Within SCAN+rVV10, monoclinic TaTiC (space group Cm, No. 8) is found to have an electronic DOS in a window of about ±0.2 eV centered on the Fermi energy of 0.693 states/eV per atom.

Within DFT (r2SCAN), monoclinic Y2Ti2SiO9 (space group C2/m, No. 12) is found to have an energy above the convex hull of 45 meV per atom, a cohesive energy per atom of 6.90 eV atom⁻¹ and a ρ of 4.59 g cm⁻³.

Within MACE-MPA-0+D3(BJ) (machine-learned potential), trigonal YLuH2ClI3 (space group P3m1, No. 156) (1/1 SL) is found to have a bulk elastic modulus of 30 GPa.

spinel Rb2Hg(CN)4 was studied in r2SCAN+rVV10, where its occupation n_4p per Rb atom equals 6.0, its band center ε_4p − E_VBM of occupied Rb states equals -7.85 eV, its occupation n_5d per Hg atom equals 9.8, its band center ε_5d − E_VBM of occupied Hg states equals -4.67 eV, its occupation n_2p per C atom equals 2.6 and its band center ε_2p − E_VBM of occupied C states equals -1.88 eV.

Within r2SCAN+U, NiCr3(SO4)6 (space group R3) is found to have an average phonon frequency of the Ni atoms of 210 1/cm, an average phonon frequency of the Cr atoms of 310 1/cm, an average phonon frequency of the S atoms of 667 1/cm and an average phonon frequency of the O atoms of 515 1/cm.

Electrons in the conduction band of monoclinic La3SbO3 (space group C2/m, No. 12) was studied in r2SCAN with spin–orbit coupling (remark: The undoped crystal's own electrons and holes change the coefficient by 10 μV/K or more up to 10¹⁹ per cm³ at 900 K, and the second set's often at heavier doping and lower temperature too. Those values, of which some even have their sign reversed, hang on the gap, and on giving electrons and holes the same relaxation time. r2SCAN usually makes a gap too narrow. HSE06 gives these bands a gap of 1.26 eV), where its thermopower S with 1e+18 carriers/cm³ at room temperature equals -597 μV/K, its thermopower S with 1e+19 carriers/cm³ at room temperature equals -400 μV/K, its thermopower S with 1e+20 carriers/cm³ at room temperature equals -211 μV/K and its thermopower S with 1e+21 carriers/cm³ at room temperature equals -77 μV/K.

Within DFT (r2SCAN), rhombohedral Zn2Ga3Al6 (space group R-3m, No. 166) is found to have a modulus of rigidity (G) of 20.2 GPa, a Young modulus of 55.9 GPa, a Poisson's ratio σ of 0.38, a ρ of 4.73 g cm⁻³, a bulk modulus B of 80.3 GPa and a universal elastic anisotropy (A_U) of 0.06.

Al(111) on top of Al2O3(100) (β-gallia structure) was studied in r2SCAN+rVV10 (remark: this method failed a lab check: a work of adhesion's change between two substrates), where its separation work equals 0.35 J/m2, its work of adhesion (lesser of the work of separation and twice the metal surface energy) equals 0.35 J/m2 and its wetting angle θ equals 131 deg. Experiment gives Al on Al2O3 a work of adhesion of 0.95 J/m² (liquid metal, at metal's melting point).